Simulation summary

We ran HSE06+SOC on indium arsenide/Al₀.₃₇₅Ga₀.₆₂₅As₀.₁₂₅Sb₀.₈₇₅, (001) orientation, at the in-plane lattice constant of GaSb and found that its CBO (second layer − the first layer) is 1.126 eV, its VBO (first layer − the second layer) is -0.397 eV, its calculated bandgap of the first layer is 0.263 eV and its calculated bandgap of the second layer is 0.992 eV.